Calculations on UPdNaSe₃ in Cmcm, No. 63 with r2SCAN meta-GGA yield an energy above the convex hull of 36 meV per atom, a cohesive energy (E_coh) of 4.25 eV per atom, a volumetric mass density of 6.93 g/cm3 and a formation enthalpy with spin-orbit coupling of -1.223 eV per atom.
With r2SCAN+rVV10, we obtain for RbHBrF in Cm, No. 8 an energy above the convex hull of 1 meV per atom, a cohesive energy (E_coh) of 3.22 eV per atom and a volumetric mass density of 3.36 g/cm3.
With r2SCAN+U, we obtain for VCrMg₃₀O₃₂ in P4/mmm, No. 123 an energy above the convex hull of 22 meV per atom and a volumetric mass density of 3.72 g/cm3.
Calculations on PbY2O5 in Pbam with r2SCAN meta-GGA yield an energy above the convex hull of 25 meV per atom, a cohesive energy (E_coh) of 5.94 eV per atom, a volumetric mass density of 7.77 g/cm3 and a formation enthalpy with spin-orbit coupling of -2.749 eV per atom.
With r2SCAN+U, we obtain for MnSrF₄ in Cmcm, No. 63 an energy above the convex hull of 87 meV per atom and a volumetric mass density of 3.87 g/cm3.
Calculations on Yb₂LiNaF₈ in Cmcm, No. 63 with r2SCAN meta-GGA yield an energy above the convex hull of 15 meV per atom, a cohesive energy (E_coh) of 4.94 eV per atom, a volumetric mass density of 5.98 g/cm3 and a formation enthalpy with spin-orbit coupling of -3.813 eV per atom.
Calculations on Rb3TbDy2O6 in C2/m with r2SCAN meta-GGA (remark: 4f levels left out) yield an energy above the convex hull of 1 meV per atom and a volumetric mass density of 6.76 g/cm3.
With r2SCAN+rVV10, we obtain for Sn₂CaK₂S₄ in C2/m, No. 12 an energy above the convex hull of 48 meV per atom, a cohesive energy (E_coh) of 3.84 eV per atom, a volumetric mass density of 3.01 g/cm3 and a formation enthalpy with spin-orbit coupling of -1.248 eV per atom.
With r2SCAN+U, we obtain for UCuCl₅ in C2/c, No. 15 an energy above the convex hull of 30 meV per atom and a volumetric mass density of 3.76 g/cm3.
Calculations on CrGeON in Pmc2₁, No. 26 with r2SCAN meta-GGA yield an energy above the convex hull of 659 meV per atom, a cohesive energy (E_coh) of 4.30 eV per atom and a volumetric mass density of 5.37 g/cm3.
With r2SCAN meta-GGA, we obtain for Na4LiIO6 in C2/m an energy above the convex hull of 5 meV per atom, a cohesive energy (E_coh) of 3.52 eV per atom, a volumetric mass density of 3.82 g/cm3 and a formation enthalpy with spin-orbit coupling of -1.494 eV per atom.
When NdOF (phase not stated) is measured, the density is 6.69 g/cm³. With r2SCAN meta-GGA, we obtain for rhombohedral NdOF in R-3m (remark: 4f levels left out) an energy above the convex hull of 0.0 meV per atom and a volumetric mass density of 6.63 g/cm3.